Computed values

When Ba2In2O5 (Pmm2) is calculated with r²SCAN, the α_e is 1.49, the binding energy of the electron polaron is 75 meV, the electron polaron mass is 0.36 m0 and the average LO phonon energy is 49 meV. When AlB3O6 (#176) is calculated with PBE0, the theoretical band gap is 8.7 eV. We ran r²SCAN on Zr2AgAl (#47) and found that its principal component of the electric field gradient at the aluminum site is -2.28 ×10²¹ V/m², its η_Q(Al) is 0.30, its absolute value of eQV_zz/h at the aluminum nucleus is 8.09 MHz and its highest nuclear quadrupole resonance frequency of aluminum is 2.39 MHz. When amorphous Hf66Si21Al13 oxynitride with 10% N is calculated with r2SCAN+rVV10 (remark: a learned potential made the glass), the high-frequency relative permittivity (ε_∞) is 4.04 and the static permittivity ε_s is 15.9. When a random solid solution of MgSi(P1−xAsx)2 (x = 0.8835) (#122) is calculated with HSE06, the theoretical band gap is 1.8 eV. We ran r²SCAN on Ir2NiSi6 (#164) and found that its ΔE_f is -0.5 eV atom⁻¹. We ran r²SCAN on Zr5SiBi3 (#193) and found that its resistivity–mean free path product along the worst axis is 43.6 ×10⁻¹⁶ Ω m². When Bi2MgO6 (P-31m) is calculated with HSE06, the atomic volume is 13 Å³ per atom. When a neutral phosphorus-site vacancy (VP) in BaNi2(PO4)2 (#148) (P-rich chemical potentials) is calculated with r2SCAN+U, the formation energy of the unrelaxed defect is 15.96 eV and the ΔM_tot is 1 μB. When cotunnite-type CaH2 (#62) is calculated with r²SCAN, the bulk/shear modulus ratio is 1.38, the longitudinal sound velocity is 6.97 km/s, the S-wave velocity V_S is 4.23 km/s, the Debye-averaged speed of sound is 4.68 km/s, the T_Debye is 612 K and the minimum lattice contribution to the thermal conductivity is 1.7 W/(m·K). We ran r2SCAN+rVV10 on a-Ti23Al12.4O64.6 (remark: a learned potential made the glass) and found that its Cahill-Pohl minimum thermal conductivity at 300 K is 1.3 W/(m·K), its κ_min (Cahill-Pohl, high-T limit) is 1.6 W/(m·K), its longitudinal sound velocity v_l is 7.22 km/s and its transverse sound velocity is 3.80 km/s. We ran PBEsol on YSc2ZnN (#123) and found that its single-crystal elastic constant C33 is 222.1 GPa, its single-crystal elastic constant C44 is 68.87 GPa, its Poisson's ratio ν_H in the Hill approximation is 0.224, its longitudinal acoustic velocity (polycrystalline average) is 6.406 km/s, its v_t (polycrystal) is 3.821 km/s and its Debye characteristic temperature from elastic data is 480.6 K.